Calculations on Ag2CuSbS4 in I-42m with r2SCAN with spin–orbit coupling (remark: The undoped crystal's own electrons and holes change the coefficient by 10 μV/K or more up to 10¹⁹ per cm³ at 300 K, up to 10²⁰ at 600 K and up to 10²⁰ at 900 K, and the second set's often at heavier doping and lower temperature too. Those values, of which some even have their sign reversed, hang on the gap, and on giving electrons and holes the same relaxation time. r2SCAN usually makes a gap too narrow. HSE06 gives these bands a gap of 0.68 eV) yield a undoped carriers of each sign (300 K) of 1.3e+18 per cm³, a undoped carriers of each sign (600 K) of 1e+19 per cm³ and a undoped carriers of each sign (900 K) of 4.2e+19 per cm³. Calculations on Ba3SrCa2Te6 in C2/m with r2SCAN with spin–orbit coupling yield a undoped carriers of each sign (900 K) of 3.1e+15 per cm³. With r2SCAN with spin–orbit coupling, we obtain for BiMgTeO6 in P-31c (remark: The undoped crystal's own electrons and holes change the coefficient by 10 μV/K or more up to 10²¹ per cm³ at 300 K, up to 10²¹ at 600 K and up to 10²¹ at 900 K, and the second set's often at heavier doping and lower temperature too. Those values hang on the overlap, and on giving electrons and holes the same relaxation time. r2SCAN can close a real gap. HSE06 gives these bands no gap) a undoped carriers of each sign (300 K) of 5e+20 per cm³, a undoped carriers of each sign (600 K) of 8e+20 per cm³ and a undoped carriers of each sign (900 K) of 1.1e+21 per cm³. Calculations on pyrochlore Y2Pt2O7 with r2SCAN with spin–orbit coupling (remark: The holes are so heavy that they may hop rather than move in bands, which the calculation assumes) yield a undoped carriers of each sign (900 K) of 1.5e+16 per cm³. With HSE06 with spin–orbit coupling, we obtain for FeSi-type PtAl a undoped carriers of each sign (300 K) of 7.9e+20 per cm³, a undoped carriers of each sign (600 K) of 8.4e+20 per cm³ and a undoped carriers of each sign (900 K) of 9.2e+20 per cm³. With r2SCAN with spin–orbit coupling, we obtain for TbRuAsO in P4/nmm, No. 129 (remark: The undoped crystal's own electrons and holes change the coefficient by 10 μV/K or more up to 10²¹ per cm³ at 300 K, up to 10²¹ at 600 K and up to 10²¹ at 900 K, and the second set's often at heavier doping and lower temperature too. Those values hang on the overlap, and on giving electrons and holes the same relaxation time. r2SCAN can close a real gap. In the DFT code and without spin-orbit coupling, HSE06 gives these bands no gap) a undoped carriers of each sign (300 K) of 2.2e+21 per cm³, a undoped carriers of each sign (600 K) of 2.3e+21 per cm³ and a undoped carriers of each sign (900 K) of 2.3e+21 per cm³. Calculations on LiScS2 in R-3m with r2SCAN with spin–orbit coupling yield a undoped carriers of each sign (900 K) of 2.3e+15 per cm³. Calculations on SrYCuTe2Se in Cmcm, No. 63 with HSE06 with spin–orbit coupling yield a undoped carriers of each sign (600 K) of 6.2e+14 per cm³ and a undoped carriers of each sign (900 K) of 4.6e+16 per cm³.